Calculated properties

crystal; space group; theory; conventional cell volume [Å³]; number of formula units Z
ZrCo₂Si₂; I4/mmm, No. 139; PET-OMat-S (machine-learned potential); 135.6; 2